Computed values

formula, space group, system, functional, remark, result
AgNi7, Fm-3m, -, HSE06 hybrid DFT, "doubtful: the cells may be in different spin or electronic states, so their differences needn't come from the stated change", wavenumber of the lowest-lying optical phonon at the Brillouin zone centre (negative if imaginary) 100.6 1/cm
MgIn2Se4 (magnesium indium selenide), I-42m, +1.6% biaxial strain in the (110) plane, WC, -, wavenumber of the lowest-lying optical phonon at the Brillouin zone centre (negative if imaginary) 61.67 1/cm
NaNbS3, R-3, -, HSE06 hybrid DFT, -, wavenumber of the lowest-lying optical phonon at the Brillouin zone centre (negative if imaginary) 58.97 1/cm
AlCInSc2, P4/mmm, -, GGA-PBEsol, -, "wavenumber of the lowest-lying optical phonon at the Brillouin zone centre (negative if imaginary) 106.2 1/cm; ρ_ab (phonon-limited, 300 K) 30.28 μΩ cm; c-axis resistivity due to electron-phonon scattering at room temperature 25.30 μΩ cm; electron-phonon interaction constant lambda 0.121; conduction-electron mean free path at room temperature 18.05 nm"
O2VW, R-3m, -, SevenNet-l3i5 (machine-learned potential), -, wavenumber of the lowest-lying optical phonon at the Brillouin zone centre (negative if imaginary) 169.1 1/cm
KSrRhH6, F-43m, +2% biaxial strain in the (110) plane, r2SCAN+D3(BJ)-ATM, -, wavenumber of the lowest-lying optical phonon at the Brillouin zone centre (negative if imaginary) 114.6 1/cm; average high-frequency dielectric constant 3.381; long-wavelength index of refraction (isotropic average) 1.839
Al4PtSn, P4/mmm, -, HSE06 hybrid DFT, -, wavenumber of the lowest-lying optical phonon at the Brillouin zone centre (negative if imaginary) 80.59 1/cm
CaSe2SnSr2Te2, P2/m, +1.2% shear strain between [001] and [010], r2SCAN meta-GGA, -, wavenumber of the lowest-lying optical phonon at the Brillouin zone centre (negative if imaginary) -44.14 1/cm; average high-frequency dielectric constant 6.883; long-wavelength index of refraction (isotropic average) 2.624
Zr2BTe, P63/mmc, -, GGA-PBEsol, -, "wavenumber of the lowest-lying optical phonon at the Brillouin zone centre (negative if imaginary) 91.86 1/cm; ρ_ab (phonon-limited, 300 K) 35.76 μΩ cm; c-axis resistivity due to electron-phonon scattering at room temperature 33.76 μΩ cm; electron-phonon interaction constant lambda 0.573; conduction-electron mean free path at room temperature 4.697 nm"
MoS4Zr, Pmmn, -, rVV10, -, wavenumber of the lowest-lying optical phonon at the Brillouin zone centre (negative if imaginary) 22.43 1/cm
Sn2Mo2SSe7, P3m1, on the lattice of Ti2Mo2SSe7, r2SCAN+rVV10, -, wavenumber of the lowest-lying optical phonon at the Brillouin zone centre (negative if imaginary) 15.68 1/cm
Cd6HgSeTe6, R3m, -, PET-OMat-S+D3(BJ) (machine-learned potential), -, "wavenumber of the lowest-lying optical phonon at the Brillouin zone centre (negative if imaginary) 12.27 1/cm; lattice thermal conductivity (κ_xx + κ_yy + κ_zz)/3 at room temperature 1.617 W/m-K; κ_ph(300 K) perpendicular to the c axis 1.656 W/m-K; c-axis lattice thermal conductivity at room temperature 1.540 W/m-K; isotopically pure lattice thermal conductivity κ_pure at room temperature, averaged over x, y and z 1.630 W/m-K"
Cd4PbSe5, I4/mmm, -, GGA-PBEsol, -, wavenumber of the lowest-lying optical phonon at the Brillouin zone centre (negative if imaginary) 15.17 1/cm
Ca5Ga4Ge, P4/mmm, -, PET-OMat-S (machine-learned potential), doubtful: it relaxed to a cell whose proportions differ from the given one's by over 8%, wavenumber of the lowest-lying optical phonon at the Brillouin zone centre (negative if imaginary) 51.21 1/cm
Y4Ag3Hg, P4/mmm, -, PET-MAD-S 1.6 (machine-learned potential), -, wavenumber of the lowest-lying optical phonon at the Brillouin zone centre (negative if imaginary) 42.88 1/cm
Ag2P2Zr, P-3m1, -, DFT-LDA, -, wavenumber of the lowest-lying optical phonon at the Brillouin zone centre (negative if imaginary) 101.7 1/cm
Al5PSb4, I-4, -1.2% biaxial strain in the (001) plane, r2SCAN meta-GGA, -, "wavenumber of the lowest-lying optical phonon at the Brillouin zone centre (negative if imaginary) 87.90 1/cm; lattice thermal conductivity (κ_xx + κ_yy + κ_zz)/3 at room temperature 34.31 W/m-K; κ_ph(300 K) perpendicular to the c axis 33.90 W/m-K; c-axis lattice thermal conductivity at room temperature 35.14 W/m-K; isotopically pure lattice thermal conductivity κ_pure at room temperature, averaged over x, y and z 35.06 W/m-K"
GeHfN4Pb2, Cm, on the lattice of Sn2HfGeN4, SevenNet-0 (machine-learned potential), -, wavenumber of the lowest-lying optical phonon at the Brillouin zone centre (negative if imaginary) 42.62 1/cm
Cu4YZn2, I4/mmm, +2.25% biaxial strain in the (001) plane, r2SCAN meta-GGA, -, wavenumber of the lowest-lying optical phonon at the Brillouin zone centre (negative if imaginary) 91.93 1/cm
HfPd2Al, P63/mmc, -, PET-MAD-S 1.6 (machine-learned potential), -, wavenumber of the lowest-lying optical phonon at the Brillouin zone centre (negative if imaginary) 80.51 1/cm
RbK2LaCl6, R3, -, MACE-MPA-0 (machine-learned potential), -, wavenumber of the lowest-lying optical phonon at the Brillouin zone centre (negative if imaginary) 46.52 1/cm
AlMo3PtTi3, R3, -, PET-MAD-S 1.6 (machine-learned potential), -, wavenumber of the lowest-lying optical phonon at the Brillouin zone centre (negative if imaginary) 115.2 1/cm
SiGe, Fmmm, at 3 GPa, PET-OMAD-S (machine-learned potential), -, wavenumber of the lowest-lying optical phonon at the Brillouin zone centre (negative if imaginary) 101.4 1/cm
In3AlP3As, Cm, on the lattice of In3AlP3Sb, r2SCAN meta-GGA, -, wavenumber of the lowest-lying optical phonon at the Brillouin zone centre (negative if imaginary) 56.38 1/cm